Computed values

Zr4Cd2O (space group P-1, #2) | SevenNet-0 (machine-learned potential) (remark: doubtful: it relaxed to a cell whose proportions differ from the given one's by over 8%) | unit-cell volume (7 atoms): 143.3 Å³ | volume per atom: 20.46 Å³
Mn5Si3 (space group P63/mcm, #193) | DFT-PBEsol | unit-cell volume: 174.0 Å³ | number of atoms in the cell: 16